{"formula": "YRuIr", "sg": "Imma", "xc": "DFT-r2SCAN", "elastic constant (C44) [GPa]": 65.3, "elastic constant (C55) [GPa]": 67.5, "elastic constant (C66) [GPa]": 46.7}
{"formula": "Ti2VAu", "sg": "P42/mmc", "xc": "DFT-r2SCAN", "elastic constant (C11) [GPa]": 272, "elastic constant (C12) [GPa]": 93.5, "elastic constant (C13) [GPa]": 77.1, "elastic constant (C33) [GPa]": 282, "elastic constant (C44) [GPa]": 67.6, "elastic constant (C66) [GPa]": 64.3}
{"formula": "triclinic MgV3O6", "sg": "#1", "xc": "r2SCAN+U", "elastic constant (C11) [GPa]": 232, "elastic constant (C12) [GPa]": 71.7, "elastic constant (C13) [GPa]": 94.1, "elastic constant (C22) [GPa]": 188, "elastic constant (C23) [GPa]": 86.2, "elastic constant (C33) [GPa]": 284}
{"formula": "triclinic Bi2S6O21", "sg": "#2", "xc": "r2SCAN+rVV10", "elastic constant (C11) [GPa]": 66.7, "elastic constant (C12) [GPa]": 22.7, "elastic constant (C13) [GPa]": 19.9, "elastic constant (C22) [GPa]": 83.6, "elastic constant (C23) [GPa]": 33.1, "elastic constant (C33) [GPa]": 55.4}
{"formula": "cubic RbUO3", "sg": "#221", "xc": "r2SCAN+U", "elastic constant (C11) [GPa]": 296, "elastic constant (C12) [GPa]": 70.2, "elastic constant (C44) [GPa]": 57.4}
{"formula": "monoclinic CrTa2Te2Se4", "sg": "#7", "xc": "r2SCAN+rVV10", "elastic constant (C11) [GPa]": 43.4, "elastic constant (C12) [GPa]": 8.7, "elastic constant (C13) [GPa]": 10.7, "elastic constant (C22) [GPa]": 123, "elastic constant (C23) [GPa]": 52.3, "elastic constant (C33) [GPa]": 123}
{"formula": "monoclinic Ba5CrN5", "sg": "#12", "xc": "r2SCAN+rVV10", "elastic constant (C44) [GPa]": 6.8, "elastic constant (C55) [GPa]": 18.0, "elastic constant (C66) [GPa]": 30.6, "elastic constant (C15) [GPa]": 0.4, "elastic constant (C25) [GPa]": -2.2, "elastic constant (C35) [GPa]": 5.0}
{"formula": "orthorhombic Li3AlGeO5", "sg": "#33", "xc": "DFT-r2SCAN", "elastic constant (C44) [GPa]": 59.0, "elastic constant (C55) [GPa]": 50.7, "elastic constant (C66) [GPa]": 50.9}